Formula & Space group & System & Functional & Remark & Result \\
\hline
ScSe & Cmcm & - & r2SCAN+rVV10 & elastically unstable & elastic modulus c$_{11}$ 167 GPa; elastic modulus c$_{12}$ 16.2 GPa; elastic modulus c$_{13}$ 59.4 GPa; elastic modulus c$_{22}$ 36.3 GPa; elastic modulus c$_{23}$ 21.8 GPa; elastic modulus c$_{33}$ 165 GPa \\
Ir$_{2}$MnTa & P4/mmm & - & r2SCAN & doubtful: it relaxed to a cell whose proportions differ from the given one's by over 8% & electronic DOS in a window of about ±0.4 eV centered on the Fermi energy 0.578 states/eV per atom; spin polarisation of the electronic states near the Fermi level -19.57 %; maximum atom-resolved spin moment 3.681 μB \\
As$_{3}$Ca$_{3}$Ga & P6$_{3}$/m & - & r2SCAN+rVV10 & - & energy offset between the first and second valence bands 0.09 eV \\
Au$_{2}$K$_{2}$S$_{4}$Sn & P$\bar{1}$ & - & r2SCAN+rVV10 & without LO-TO splitting & highest optical phonon frequency at Γ 364 1/cm \\
AgBaGaGe$_{2}$ & I$\bar{4}$m2 & - & r2SCAN & - & Re ε$_{r}$ at 633 nm wavelength 7.3; imaginary part of the relative permittivity at 633 nm 19 \\
CrN$_{2}$Ti & R$\bar{3}$m & - & r2SCAN & - & Drude plasma frequency 4.50 eV; rms band velocity at the Fermi level 5.27 ×10⁵ m/s; bulk resistivity × electron mean free path 13.9 ×10⁻¹⁶ Ω m²; plasma frequency along the direction where it is lowest 3.73 eV; plasma frequency along the direction where it is highest 4.85 eV; ρλ product along the best axis 12.3 ×10⁻¹⁶ Ω m² \\
MgHg2Zn2Te5 & R3m & R3m order with 36% unlike pairs & r2SCAN & - & computed VBM–CBM gap 0.6 eV \\
Ni2CoTe2 & Ibam & - & HSE06 & - & computed VBM–CBM gap 0.0 eV \\
FeKO$_{3}$ & Pm$\bar{3}$m & spins parallel & PBEsol & - & total magnetic moment per atom 0.8 Bohr magnetons per atom \\
CdMg$_{2}$S$_{2}$Se & Cmc2$_{1}$ & Al atom occupying a Mg lattice site & r2SCAN+rVV10 with HSE06 band edges & - & charge-state transition level (+/0) referenced to the VBM 3.38 eV; charge-state transition level (+/0) under the CBM 0.06 eV \\
1T'-Te$_{2}$W & P2$_{1}$/m & - & r2SCAN+rVV10 & - & percentage of solar radiation absorbed by an opaque slab 61 %; T$_{lum}$ (film thickness 10 nm) 40 %; hyperbolic bandwidth 0.00 eV; interband ε$_{2}$ averaged over 800–2500 nm 11 \\
BaCF$_{2}$O$_{3}$Zn & P6$_{3}$/m & K atom occupying a Ba lattice site, in the growth that favours it most & r2SCAN with HSE06 band edges & further charges may be stable & ΔE$_{f}$(q = 0) with the Fermi energy at the VBM 1.67 eV; ΔE$_{f}$(q = -1) with the Fermi energy at the VBM 3.06 eV \\